First-principles data

Al2 Ca3 Pt7 (R-3m, #166) was studied in r2SCAN meta-GGA, where its calcium 3d density of states at the Fermi energy per eV per calcium atom equals 0.22, its platinum 5d density of states at the Fermi energy per eV per platinum atom equals 0.26 and its aluminum 3p density of states at the Fermi energy per eV per aluminum atom equals 0.42.
Ag1 Br4 Cl2 Cs2 Cu1 (I4/mmm, #139) was studied in r2SCAN+U+rVV10, where its real permittivity ε′ at 633 nm equals 1.6 and its ε2 at 633 nm equals 2.6.
Ir1 Pt2 Zn5 (I4/mmm, #139) was studied in r2SCAN meta-GGA, where its number of electrons in occupied 5d states per Ir atom equals 8.6, its normalized first moment of the occupied Ir 5d projected density of states about EF equals -2.56 eV, its number of electrons in occupied 5d states per Pt atom equals 9.4, its normalized first moment of the occupied Pt 5d projected density of states about EF equals -3.58 eV, its number of electrons in occupied 3d states per Zn atom equals 10 and its normalized first moment of the occupied Zn 3d projected density of states about EF equals -7.68 eV.
Ca1 In3 La12 (P4/mmm, #123) was studied in r2SCAN meta-GGA, where its shear modulus of elasticity equals 16.7 GPa, its Young's modulus equals 42.1 GPa, its Poisson's ratio ν equals 0.26, its density equals 6.22 g/cm³, its bulk modulus under hydrostatic loading equals 29.4 GPa and its universal anisotropy equals 0.58.
Within r2SCAN shifted to the HSE06 gap, Cs1 H1 O4 S1 (P2_1/c, #14) is found to have a 589 nm refractive index along an indicatrix axis inclined at 5° to a of 1.53, a refractive index at 589 nm for light polarized nearly perpendicular to the ab plane of 1.54 and a refractive index along the b axis at 589 nm of 1.55.
Holes in the valence band of Be1 Si1 Zr1 (P6_3/mmc, #194) was studied in HSE06 + spin-orbit coupling, where its thermoelectric power (TEP) at 300 K with doping of 1e+18 per cubic centimetre equals -14 μV K⁻¹, its thermoelectric power (TEP) at 300 K with doping of 1e+19 per cubic centimetre equals -14 μV K⁻¹, its thermoelectric power (TEP) at 300 K with doping of 1e+20 per cubic centimetre equals -8 μV K⁻¹ and its thermoelectric power (TEP) at 300 K with doping of 1e+21 per cubic centimetre equals 34 μV K⁻¹.
Pt1 S8 Sn1 V2 (P3m1, #156) was studied in rVV10, where its lowest zone-center optical phonon frequency (negative if imaginary) equals -138.4 cm^-1.
an AgMg (110) coating on Nb-terminated Nb2AlC (0001) (211 MAX type) was studied in r2SCAN+rVV10, where its ideal work of separation (W_sep) equals 3.31 J/m², its adhesion work (no more than twice the surface energy of the metal) equals 2.18 J/m², its equilibrium contact angle equals 0 deg and its interfacial spacing d equals 2.46 Å.
A neutral O vacancy (next to 5 Sc and 1 Zr) in O1 Sc3 Zr1 (Cm, #8) (simulation box of 30 atoms) was studied in r2SCAN meta-GGA, where its electronic density of states near the Fermi level (within about 0.4 eV) equals 1.072 states/eV per atom.
The (310) surface of spinel MnFe2O4 (Fd-3m) was studied in r2SCAN+U+rVV10, where its surface energy equals 1.7 J/m².
Fe1 Y4 Zn1 (C2/c, #15) was studied in r2SCAN meta-GGA, where its elastic stiffness constant C44 equals 14.9 GPa, its elastic stiffness constant C55 equals 27.4 GPa, its elastic stiffness constant C66 equals 19.5 GPa, its elastic stiffness constant C15 equals 4.7 GPa, its elastic stiffness constant C25 equals -2.2 GPa and its elastic stiffness constant C35 equals -8.2 GPa.
A Zn vacancy in Ag1 In1 S4 Zn2 (I-42m, #121) (at the chemical potential limit most favorable to the defect) was studied in r2SCAN with HSE06 band edges (remark: further charges may be stable), where its formation energy for EF in the middle of the band gap equals 1.48 eV.